First-principles data

Task: estimate the r2SCAN+rVV10 result for the cesium iron telluride CsFeTe2 (C2/m, No. 12).
Answer: unit cell volume (16 atoms) 581.6 Å³

Q: What does r2SCAN give for B19 IrW (Pmma, No. 51)?
A: The unit cell volume is 59.48 Å³ and the number of atoms in the cell is 4.

Q: What does CHGNet 0.3.0 (machine-learned potential) give for KMn3O6 (C2/m)?
A: The unit cell volume is 297.6 Å³ and the number of formula units Z is 2.

Q: What does vdW-DF-C09 give for intermetallic IrCu2Al3 (Fmm2, No. 42)?
A: The unit cell volume (24 atoms) is 330.7 Å³.

Q: What does r2SCAN+rVV10 give for the potassium nickel hydride K2NiH5 (P4/mmm, No. 123)?
A: The unit cell volume (8 atoms) is 112.2 Å³ and the volume per atom is 14.02 Å³.

Task: estimate the r2SCAN result for Ti3CN2 (Immm, No. 71).
Answer: unit cell volume (12 atoms) 116.2 Å³

Q: What does r2SCAN give for LiK2BO3 (C2, No. 5)?
A: The unit cell volume is 377.4 Å³, the number of formula units Z is 4 and the volume per atom is 13.48 Å³.

Task: estimate the PBEsol result for the yttrium rhodium silicide YRh2Si2 (I4/mmm, No. 139).
Answer: unit cell volume (10 atoms) 159.6 Å³

Task: estimate the PBE0 result for Li2TlAsI6 (R-3).
Answer: unit cell volume (hexagonal axes, 30 atoms) 1143 Å³ and volume per atom 38.10 Å³

Q: What does rVV10 give for PbSTe (P63mc)?
A: The unit cell volume (6 atoms) is 174.7 Å³.

Task: estimate the r2SCAN result for intermetallic Ti2PdCuGa4 (Amm2, No. 38).
Answer: unit cell volume 243.4 Å³ and number of formula units Z 2

Q: What does PBEsol give for the lithium copper tantalum oxide LiCuTa2O6 (R3, No. 146)?
A: The unit cell volume (hexagonal axes, 30 atoms) is 321.0 Å³ and the volume per atom is 10.70 Å³.

Task: estimate the Stillinger-Weber (force field) result for ZnCdSeS (R3m, No. 160).
Answer: unit cell volume (hexagonal axes, 12 atoms) 283.2 Å³ and volume per atom 23.60 Å³

Q: What does r2SCAN+rVV10 give for the cesium lithium niobium sulfide Cs2LiNbS4 (Fddd, No. 70)?
A: The unit cell volume is 2021 Å³ and the number of formula units Z is 8.

Q: What does optB86b-vdW give for the titanium niobium aluminum carbide TiNbAlC (P-3m1, No. 164)?
A: The unit cell volume (8 atoms) is 114.0 Å³ and the volume per atom is 14.25 Å³.

Q: What does HSE06 give for Ga2In2AsSb3 (Pm, No. 6)?
A: The unit cell volume (8 atoms) is 242.3 Å³.

Task: estimate the RPBE result for Li2Mo2O5(SeO3)2 (Pmn21).
Answer: unit cell volume 3019 Å³, number of atoms in the cell 204 and volume per atom 14.80 Å³

Task: estimate the PBEsol result for Ca2Sr2Rb3CsAs4 (Fmm2, No. 42).
Answer: unit cell volume (48 atoms) 1756 Å³

Q: What does PET-MAD-S 1.6 (machine-learned potential) give for the calcium cobalt oxide CaCo2O4 (Pmmn, No. 59)?
A: The unit cell volume is 297.9 Å³ and the number of formula units Z is 4.

Q: What does PET-OMat-S (machine-learned potential) give for intermetallic LaPdSn2 (P4/nmm, No. 129)?
A: The unit cell volume (8 atoms) is 206.4 Å³.

Task: estimate the r2SCAN result for ZnF2 (Pbcn).
Answer: unit cell volume (12 atoms) 136.0 Å³

Task: estimate the r2SCAN result for CsLi2AsBr6 (R-3).
Answer: unit cell volume (hexagonal axes, 30 atoms) 1034 Å³

Task: estimate the LAK result for ZrN (P63/mmc).
Answer: unit cell volume (4 atoms) 49.61 Å³

Q: What does CHGNet 0.3.0 (machine-learned potential) give for NiAs-type CrSe (remark: not the ground state)?
A: The unit cell volume is 77.04 Å³ and the number of atoms in the cell is 4.